formula & space group & case & theory & remark & result & observed \\
\hline
MoRu & P$\bar{6}$m2, no. 187 & - & HSE06 & - & density of states within about 0.2 eV of the Fermi energy 0.627 states/eV per atom; mean Fermi velocity ⟨v$_F$⟩ 6.740 10⁵ m/s & - \\
ordered Ba$_{0.5}$Ca$_{0.5}$N$_2$ & C2, no. 5 & -2% biaxial strain in the (001) plane & HSE06 & - & density of states within about 0.2 eV of the Fermi energy 0.333 states/eV per atom & - \\
Zn$_6$Ag$_2$B & Fm$\bar{3}$m, no. 225 & - & r2SCAN & doubtful & density of states within about 0.2 eV of the Fermi energy 0.352 states/eV per atom & - \\
LaPdGeC & P4/nmm, no. 129 & - & optPBE-vdW & - & density of states within about 0.2 eV of the Fermi energy 0.404 states/eV per atom & - \\
Rb$_2$NbBr$_2$I$_4$ & C2/m, no. 12 & +1% uniaxial strain along [100] & vdW-DF3-opt1 & - & density of states within about 0.2 eV of the Fermi energy 1.102 states/eV per atom & - \\
La$_2$CuN$_3$ & Immm, no. 71 & +2.4% biaxial strain in the (100) plane & PBEsol & - & density of states within about 0.2 eV of the Fermi energy 0.716 states/eV per atom; spin polarisation of the electronic states near the Fermi level -12.01 %; largest atomic spin magnetic moment 0.054 Bohr magnetons; elastic strain energy 14.80 meV/atom; avg. in-plane stress (+ = tension) 6.345 GPa & - \\
WGeSi & P$\bar{6}$2m, no. 189 & - & optB88-vdW & - & density of states within about 0.2 eV of the Fermi energy 0.587 states/eV per atom & - \\
Mo$_2$Ru$_3$Ni & P3m1, no. 156 & +0.75% shear strain between [11-20] and [1-100] & OFR2 & - & density of states within about 0.2 eV of the Fermi energy 1.063 states/eV per atom & - \\
CrCo$_5$ & P$\bar{6}$2m, no. 189 & - & r2SCAN & doubtful & density of states within about 0.2 eV of the Fermi energy 0.831 states/eV per atom; spin polarisation of the electronic states near the Fermi level -48.63 %; largest atomic spin magnetic moment 2.954 Bohr magnetons & - \\
NbCdGa$_2$ & P4/mmm, no. 123 & on the lattice of HfCdGa2 & PBEsol & - & density of states within about 0.2 eV of the Fermi energy 0.678 states/eV per atom; mean Fermi velocity ⟨v$_F$⟩ 4.185 10⁵ m/s & - \\
LiIrBi$_2$O$_6$ & R3, no. 146 & - & PBEsol & - & density of states within about 0.2 eV of the Fermi energy 0.458 states/eV per atom & - \\
Sn2S3Te & Pmc21 & sheet, 2 layers & TM & - & density of states within about 0.2 eV of the Fermi energy 0.107 states/eV per atom & - \\
Mo$_2$NbTe$_6$ & C2/m, no. 12 & on the lattice of Mo2VTe6 & optB88-vdW & - & density of states within about 0.2 eV of the Fermi energy 0.662 states/eV per atom; spin polarisation of the electronic states near the Fermi level 10.95 %; largest atomic spin magnetic moment 0.165 Bohr magnetons & - \\
ordered Hf$_{0.25}$Ti$_{0.75}$Si & Pmmm, no. 47 & -2% uniaxial strain along [100] & PBEsol & - & density of states within about 0.2 eV of the Fermi energy 0.576 states/eV per atom; elastic strain energy 2.408 meV/atom; uniaxial stress (+ tensile, − compressive) -2.480 GPa & - \\
Mg$_6$AuGa & I4/mmm, no. 139 & - & HSE06 & - & density of states within about 0.2 eV of the Fermi energy 0.307 states/eV per atom & - \\
Zr3Ti3Sn2Pb & P-62m & - & LDA & - & density of states within about 0.2 eV of the Fermi energy 0.692 states/eV per atom & - \\
W8Pd & I4/mmm & - & r2SCAN & - & density of states within about 0.2 eV of the Fermi energy 0.778 states/eV per atom; VRH shear modulus G 102.2 GPa; aggregate Young's modulus Y (VRH) 275.0 GPa; single-crystal elastic constant C11 405.7 GPa; single-crystal elastic constant C12 248.3 GPa; single-crystal elastic constant C13 221.5 GPa & - \\
(010)-oriented Ti$_4$MoBi surface & C2/m, no. 12 & 6.8 Å film & LDA & - & density of states within about 0.2 eV of the Fermi energy 1.285 states/eV per atom & - \\
SrRhGa & P4/nmm & -0.75% biaxial strain in the (001) plane & HISS & - & density of states within about 0.2 eV of the Fermi energy 0.142 states/eV per atom; elastic strain energy 1.317 meV/atom; avg. in-plane stress (+ = tension) -1.118 GPa & - \\
Ca$_2$Ni$_3$Ga & R$\bar{3}$m, no. 166 & - & r²SCAN+rVV10 & - & density of states within about 0.2 eV of the Fermi energy 0.508 states/eV per atom & - \\
(001)-oriented ScCr$_2$Te$_4$ surface & C2/m, no. 12 & 6.1 Å film & PBEsol+SOC & - & density of states within about 0.2 eV of the Fermi energy 0.861 states/eV per atom; largest atomic spin magnetic moment 0.922 Bohr magnetons; highest atom-resolved orbital moment m$_L$ in absolute value 0.006 Bohr magnetons & - \\
(110)-oriented Ta$_5$Mn$_4$Fe surface & P4/mmm, no. 123 & 8.6 Å film & HSE06 & - & density of states within about 0.2 eV of the Fermi energy 0.326 states/eV per atom; spin polarisation of the electronic states near the Fermi level -12.31 %; largest atomic spin magnetic moment 3.585 Bohr magnetons & - \\
PdPtH$_6$ & R$\bar{3}$, no. 148 & - & LDA & - & density of states within about 0.2 eV of the Fermi energy 0.128 states/eV per atom & - \\
In2AlAs3 & Cm & - & vdW-DF3-opt1 & - & density of states within about 0.2 eV of the Fermi energy 0.401 states/eV per atom & - \\
TaTiSi & Fmmm, no. 69 & on the lattice of HfTiSi & SOGGA & - & density of states within about 0.2 eV of the Fermi energy 0.713 states/eV per atom & - \\
L12-ordered CrPt$_3$ & - & +0.75% biaxial strain in the (001) plane & BEEF-vdW & - & density of states within about 0.2 eV of the Fermi energy 1.378 states/eV per atom; mean Fermi velocity ⟨v$_F$⟩ 2.728 10⁵ m/s; spin polarisation of the electronic states near the Fermi level 53.89 %; largest atomic spin magnetic moment 2.913 Bohr magnetons; elastic strain energy 1.352 meV/atom; avg. in-plane stress (+ = tension) 1.810 GPa & unstrained CrPt3 (Pm-3m): ordered moment 2.22 μB (for Cr, 300 K, ordered alloy) \\
(10$\bar{1}$0)-oriented Sc$_4$Rh$_2$CuZn surface & R$\bar{3}$m, no. 166 & 5.3 Å film & WC & - & density of states within about 0.2 eV of the Fermi energy 0.889 states/eV per atom & - \\
(001)-oriented WSTe surface & F$\bar{4}$3m, no. 216 & 15.2 Å film & LDA & - & density of states within about 0.2 eV of the Fermi energy 0.704 states/eV per atom & - \\
Ti$_2$TaCo & Ama2, no. 40 & - & PBEsol & - & density of states within about 0.2 eV of the Fermi energy 1.163 states/eV per atom & - \\
WCu$_2$In & P4/mmm, no. 123 & - & OFR2 & - & density of states within about 0.2 eV of the Fermi energy 0.333 states/eV per atom; mean Fermi velocity ⟨v$_F$⟩ 6.109 10⁵ m/s & - \\
Ca2BiSb2 & Immm & +1.2% biaxial strain in the (100) plane & HSE06 & - & density of states within about 0.2 eV of the Fermi energy 0.359 states/eV per atom; elastic strain energy 1.893 meV/atom; avg. in-plane stress (+ = tension) 0.764 GPa & - \\
Nb$_5$Ir & Cmmm, no. 65 & - & r2SCAN & - & density of states within about 0.2 eV of the Fermi energy 0.544 states/eV per atom & - \\